DFT results

r2SCAN run on Y2Co12B7 in P-6 finished: net magnetic moment = 2.07 μB per formula unit